compound & space group & method & result \\
\hline
Cl6 Hg1 Li1 Np1 & P312, #149 & r2SCAN+rVV10 & conduction-band density-of-states effective mass 1.3 m_e; 300 K effective density of conduction-band states N$_{C}$ 3.6e+19 per cm³; gap to the next-higher conduction band in the same spin channel 0.04 eV; effective mass of holes 11 m_e; hole density-of-states effective mass 8.4 m_e; valence band effective density of states N$_{v}$ at room temperature 6.1e+20 per cm³ \\
Bi1 Cs2 Tl1 & P2$_{1}$/m, #11 & r2SCAN+rVV10 & conduction-band density-of-states effective mass 1.4 m_e; 300 K effective density of conduction-band states N$_{C}$ 4.3e+19 per cm³; energy distance from the lowest conduction band to the next 0.11 eV; effective mass of holes 1.2 m_e; hole density-of-states effective mass 2.3 m_e; valence band effective density of states N$_{v}$ at room temperature 8.6e+19 per cm³ \\
As1 Bi1 Mg2 Na2 & P4mm, #99 & r2SCAN+rVV10 & conduction-band density-of-states effective mass 0.14 m_e; 300 K effective density of conduction-band states N$_{C}$ 1.3e+18 per cm³; energy distance from the lowest conduction band to the next 0.83 eV; effective mass of holes 0.43 m_e; hole density-of-states effective mass 3.6 m_e; valence band effective density of states N$_{v}$ at room temperature 1.7e+20 per cm³ \\
Br4 Cs2 Eu1 & I4/mmm, #139 & r2SCAN+rVV10 & conduction-band density-of-states effective mass 0.91 m_e; 300 K effective density of conduction-band states N$_{C}$ 2.2e+19 per cm³; gap to the next-higher conduction band in the same spin channel 0.00 eV; exchange splitting between the conduction band minima of the two spin channels 0.06 eV; effective mass of holes 24 m_e; hole density-of-states effective mass 18 m_e \\